Computed values

TiS2, Zr substituting for Ti in a sheet, 1 in 12 by rev-vdW-DF2 (remark: doubtful) -> work function 5.89 eV
Cs₂(NO₃)I [Pnma] by DFT-r2SCAN -> calculated least direct gap 3.61 eV
amorphous Ge32Te40Se28 by r2SCAN+rVV10 (remark: a learned potential made the glass; this method failed its lab check; its conductivities tend to be low) -> Allen-Feldman thermal conductivity (600 K) 0.133 W/(m K)
La₃Co₁₄Ir [P6̄2m] by r2SCAN with spin-orbit coupling in second variation -> orbital moment of the most magnetic atom in r2SCAN 0.087 μB
Mg₂Pt₃O₈ [C2/m], scandium incorporated on the magnesium sublattice (Sc_Mg) by r2SCAN with HSE06 band edges -> zero phonon line (hole capture at charge 0) 2.01 eV
NaYO₂ [C2/c] by DFT-r2SCAN -> isochoric specific heat at 298 K 0.582 J/(g K)
PtAu₂F₆ [P2₁/c] by r2SCAN+SOC (remark: The undoped crystal's own electrons and holes change the coefficient by 10 μV/K or more up to 10¹⁹ per cm³ at 600 K and up to 10²⁰ at 900 K, and the second set's often at heavier doping and lower temperature too. Those values hang on the gap, and on giving electrons and holes the same relaxation time. r2SCAN usually makes a gap too narrow. HSE06 gives these bands a gap of 1.52 eV) -> undoped Seebeck coefficient (best conducting, 300 K) 255 μV/K, undoped Seebeck coefficient (best conducting, 600 K) 173 μV/K, undoped Seebeck coefficient (best conducting, 900 K) 149 μV/K, undoped Seebeck coefficient (second, 300 K) -516 μV/K, undoped Seebeck coefficient (second, 600 K) -489 μV/K, undoped Seebeck coefficient (second, 900 K) -407 μV/K
C8H12O2S [P21] by r2SCAN+SOC -> valence spin splitting 0.00 meV, conduction spin splitting 0.00 meV
Ba₂LaLuGa₂O₈(110) surface [P2₁] by DFT-r2SCAN -> surface energy 1.10 J/m2
bilayer PdTeI2 by r2SCAN+rVV10 (remark: this method failed a lab check: normal stiffness) -> normal stiffness 36.2 GPa/nm
LiH₂C₅O₄ [P1̄], holes in the valence band by r2SCAN+SOC (remark: The holes are so heavy that they may hop rather than move in bands, which the calculation assumes) -> highest power factor over relaxation time (300 K) 5.7 ×10¹⁰ W/(m K² s), highest power factor over relaxation time (600 K) 6.2 ×10¹⁰ W/(m K² s), highest power factor over relaxation time (900 K) 5.9 ×10¹⁰ W/(m K² s)
C15H14CuIN6O2 [P-1] by r2SCAN+rVV10 -> formation energy 0.03 eV/atom
CdIn₂SiAs₄ [I4̄2m], at 300 kelvin by r2SCAN+rVV10 -> lattice thermal conductivity 8.6 W/(m K), isotopically pure lattice thermal conductivity 8.7 W/(m K), lattice thermal conductivity in 100 nm grains 3.5 W/(m K), lattice thermal diffusivity 5.8 mm²/s, isochoric heat capacity 1.49 MJ/(m³ K), heat capacity weighted anharmonic linewidth percent of frequency 0.95
Zr₄Pd₇Ga₆ [Im3̄m] by DFT-r2SCAN -> colour CIELAB (L*) 74, colour CIELAB (a*) -1, colour CIELAB (b*) 0.00, colour CIELAB (C*) 1
C10H4N2S4 [P21/c] by r2SCAN+rVV10 -> bulk over shear modulus 1.85, longitudinal sound speed 3.51 km/s, transverse sound speed 1.97 km/s, mean sound speed 2.19 km/s, Debye temperature 274 K, minimum lattice thermal conductivity 0.73 W/(m K)
Fr₂AmO₄ [I4/mmm] by r2SCAN shifted to the HSE06 gap -> refractive index at 589 nm (across c) 2.89, refractive index at 589 nm (along c) 2.27
Sc₄In₃N₇ [I4/mmm], I4/mmm ordering, 38% unlike pairs by vdW-DF-C09 (remark: doubtful: it includes the strain energy of another functional's geometry) -> formation energy -1.43 eV/atom
RbLi2ScBr6 [R-3] by r2SCAN+rVV10 -> hole mass (in the ab plane) 1.8 m_e
CuAg6Zn5 [Immm] by DFT-r2SCAN -> interband ε2 (0.5 eV) 41, interband ε2 (0.75 eV) 10, interband ε2 (1 eV) 4.2, interband ε2 (1.25 eV) 2.2, interband ε2 (1.5 eV) 1.6, interband ε2 (2 eV) 3.8
CaAl₂O₄ [P2₁/m], hafnium incorporated on the aluminum sublattice (Hf_Al) (site 2 of 2), 1 of 8 replaced by vdW-DF2 -> net spin moment of the cell 1 μB, largest spin moment on one atom 0.140 μB
amorphous 83.7HfO₂·16.3Al₂O₃ by r2SCAN+rVV10 (remark: a learned potential made the glass) -> Cahill-Pohl minimum thermal conductivity at 300 K 1.0 W/(m K), Cahill-Pohl minimum thermal conductivity at high temperature 1.2 W/(m K), longitudinal speed of sound 5.31 km/s, transverse speed of sound 2.83 km/s
Zr₅Sn₄ [P6₃/mcm] by DFT-r2SCAN -> absorption of a small sphere in water (400 to 700 nm) 13 μm²/μm³, absorption of a small sphere in water (700 to 1350 nm) 5.1 μm²/μm³
Ti₅Mn₄Rh [P4/mmm] by DFT-r2SCAN -> field gradient Vzz (Rh) -2.69 ×10²¹ V/m², field gradient's asymmetry (Rh) 0.00
SrGaAsO [P6₃mc], at 300 kelvin by DFT-r2SCAN -> frequency below which heat is carried in 100 nm grains (50%) 86 cm-1, frequency below which heat is carried in 100 nm grains (90%) 154 cm-1
Ba₂Si [Pnma], erbium incorporated on the barium sublattice (Er_Ba), crystallographic site 4c, frac. coords. [0.15, 0.25, 0.58] by DFT-HSE06 (remark: further charges may be stable; 4f levels left out) -> transition level above valence band (+1/0) 0.30 eV, transition level below conduction band (+1/0) 0.00 eV
RbSmO₂ [R3̄m], -1.5% uniaxial deformation along [0001] by DFT-HSE06 -> net magnetic moment 1.25 μB/atom
(NH₄)₂(N₂H₆)(SO₄)₂ [P1̄] by r2SCAN+rVV10 -> field gradient Vzz (S) 0.40 ×10²¹ V/m², field gradient's asymmetry (S) 0.31, quadrupole coupling size (S) 0.669 MHz, highest NQR line (S) 0.340 MHz
SrMgCu [C2/m] by DFT-r2SCAN -> permittivity at 633 nm (ε1) -9.8, permittivity at 633 nm (ε2) 9.1
CrS₂ [Pa3̄] by rev-vdW-DF2 -> volume 15.3 Å³/atom
Ca₃MgO₄ [Pmmm], holes in the valence band by r2SCAN+SOC -> highest power factor over relaxation time (300 K) 18 ×10¹⁰ W/(m K² s), highest power factor over relaxation time (600 K) 49 ×10¹⁰ W/(m K² s), highest power factor over relaxation time (900 K) 71 ×10¹⁰ W/(m K² s)
Rb₂VO₂F₃ [Pnma] by DFT-HSE06 -> calculated least direct gap 4.81 eV, calculated band gap with spin-orbit coupling 4.81 eV
RbCdVCl₆ [C2] by r2SCAN+U+rVV10 -> electron density of states mass 12 m_e, effective density of conduction states at 300 K 1e+21 per cm³, distance to the next conduction band of its spin 1.18 eV, hole mass 16 m_e, hole density of states mass 8.7 m_e, effective density of valence states at 300 K 6.5e+20 per cm³